Q: What does r2SCAN shifted to the HSE06 gap give for AmNaNb4O12 (I4/mmm, No. 139)?
A: The calculated absorption onset relative to the band gap is 0.30 eV, the direct absorption onset at α = 10 μm⁻¹ is 4.91 eV, the α_direct at λ = 589 nm is 0.00 per μm and the limiting efficiency of a 0.5-micrometre-thick solar cell based on the direct absorption spectrum is 9.6 %.

Q: What does r2SCAN + spin-orbit coupling give for holes in BH6N2Na (P21/c, No. 14) (remark: The holes are so heavy that they may hop rather than move in bands, which the calculation assumes)?
A: The Seebeck coefficient S at T = 300 K and doping concentration 1e+18 cm⁻³ is 782 μV K⁻¹, the Seebeck coefficient S at T = 300 K and doping concentration 1e+19 cm⁻³ is 584 μV K⁻¹, the Seebeck coefficient S at T = 300 K and doping concentration 1e+20 cm⁻³ is 385 μV K⁻¹ and the Seebeck coefficient S at T = 300 K and doping concentration 1e+21 cm⁻³ is 186 μV K⁻¹.

Q: What does MACE-MPA-0 (machine-learned potential) give for CdHg2S3 (Imm2, No. 44) (remark: without LO-TO splitting)?
A: The highest-frequency Γ mode without LO–TO splitting is 254 cm-1.

Q: What does r²SCAN give for AuAlSe2 (I-42d)?
A: The reciprocal of the direction-averaged inverse hole effective mass is 0.271 m_e.

Q: What does GGA-PBEsol give for a neutral Al vacancy (4-fold site) in CaAgAl6 (P4/mmm) (32-atom cell, from the pure elements)?
A: The defect formation enthalpy ΔH_f is 1.02 eV.

Q: What does PET-OMat-S+D3(BJ) (machine-learned potential) give for 1T-SnSe2 (P-3m1) (+4.5% uniaxial strain along [11-20], other dimensions held)?
A: The lowest optical-branch frequency at the BZ center (negative for an imaginary mode) is 115.3 cm-1.

Task: estimate the r²SCAN result for AlMgNi2 (P4/mmm, No. 123).
Answer: shear modulus μ 54.0 GPa, elastic modulus (E) 141 GPa, Poisson's ratio 0.31, density ρ 5.50 g cm⁻³, modulus of hydrostatic compression 124 GPa and elastic anisotropy (universal index) 3.8

Q: What does HSE06 give for IInMgO6 (P-31c, No. 163)?
A: The calculated electronic band gap is 3.73 eV.

Q: What does r2SCAN+rVV10 give for 3R-S2Ta (R3m, No. 160)?
A: The hole effective mass in the ab plane is 1.1 m_e and the m_h* (∥ c) is 8.1 m_e.

Task: estimate the r²SCAN result for AsBa2Pt4Sb3 (P-4m2, No. 115).
Answer: volume per atom 23.6 Å3/atom

Task: estimate the r2SCAN+U result for Cl8Rb2TlU (P2/m, No. 10).
Answer: unsigned on-site spin magnetic moment (U, w/ SOC) 1.03 Bohr magnetons and total spin moment (SOC included) 0.93 μB per formula unit

Q: What does r²SCAN give for the (100) surface of CaInSn2 (P4/mmm)?
A: The surface energy per unit area is 0.57 J/m2.